BEEF-vdW gives TiCuAl (Imma) a volume of the unit cell (Z = 4) of 178.2 Å³ and a volume per atom of 14.85 Å³.

PBEsol gives RbO3Cl (R3m) a conventional cell volume (hexagonal axes) of 261.9 Å³ and a number of atoms in the cell of 15.

r2SCAN gives SrCa(O2)2 (C2/m) a cell volume V of 155.6 Å³ and a number of formula units Z of 2.

r2SCAN gives K4H4SeS3 (P1) a cell volume V of 383.1 Å³ and a number of formula units Z of 1.

vdW-DF2 predicts that BaZnO<sub>2</sub> (P3<sub>1</sub>21) has a unit cell volume (12 atoms) of 220.4 Å³.

r²SCAN+U predicts that V<sub>2</sub>O<sub>3</sub> (Ibca) has a unit cell volume (Z = 16) of 832.0 Å³ and a volume per atom of 10.40 Å³.

r2SCAN predicts that Zn2SeTe (R3m) has a volume of the unit cell (hexagonal axes) of 307.4 Å³ and a number of atoms in the cell of 12.

PBE predicts that NdCo3Sn6 (Pmmn, orthorhombic) has a unit-cell volume (20 atoms) of 408.8 Å³.

PBE+D4 predicts that GaS (R-3m) has a cell volume V (hexagonal axes) of 253.9 Å³ and a number of atoms in the cell of 12.

r2SCAN predicts that CsTe<sub>2</sub>O<sub>6</sub> (R-3m) has a unit-cell volume (hexagonal axes) of 852.1 Å³ and a number of formula units Z of 6.

MACE-MPA-0 (machine-learned potential) gives CuCo<sub>3</sub> (P4/mmm) a unit-cell volume (Z = 1) of 44.81 Å³.

r2SCAN predicts that Ta4N5 (I4/m) has a volume of the conventional unit cell of 200.9 Å³ and a number of formula units Z of 2.

SevenNet-0+D3(BJ) (machine-learned potential) gives Sb<sub>2</sub>S<sub>3</sub> (R-3m) a unit cell volume (hexagonal axes) of 354.3 Å³ and a number of formula units Z of 3.

HSEsol predicts that InGa<sub>4</sub>Sb<sub>5</sub> (Imm2) has a volume of the unit cell of 582.9 Å³ and a number of atoms in the cell of 20.

PET-MAD-S 1.6 (machine-learned potential) predicts that CsICl<sub>6</sub> (R-3) has a volume of the conventional unit cell (hexagonal axes, 24 atoms) of 771.4 Å³.

r²SCAN+rVV10 predicts that CaWO<sub>4</sub> (P2/c) has a cell volume (Z = 2) of 149.3 Å³.

PBE0 predicts that Sn2Ta2O7 (Fd-3m) has a cell volume of 1199 Å³ and a number of formula units Z of 8.

MACE-MPA-0+D3(BJ) (machine-learned potential) gives YSc<sub>3</sub>O<sub>6</sub> (R3) a unit cell volume (hexagonal axes, Z = 3) of 370.7 Å³.

PET-OMAD-S (machine-learned potential) predicts that BaSrNiBiO<sub>6</sub> (I-4m2) has a cell volume V (Z = 2) of 263.0 Å³.

LDA predicts that NaCdPTe<sub>4</sub> (I-4) has a unit cell volume of 476.6 Å³, a number of formula units Z of 2 and a volume per atom of 34.05 Å³.

PBE gives GeSnO3 (Pm-3m) a conventional cell volume of 66.27 Å³ and a number of formula units Z of 1.

r2SCAN gives TaWCN (P3m1) a unit cell volume (8 atoms) of 86.70 Å³.

r²SCAN+rVV10 gives Rb<sub>2</sub>LiTaO<sub>4</sub> (P2/c) a unit cell volume of 228.3 Å³ and a number of atoms in the cell of 16.

r2SCAN gives Ti<sub>3</sub>Sn (Pm-3m) a cell volume V of 71.89 Å³, a number of atoms in the cell of 4 and a volume per atom of 17.97 Å³.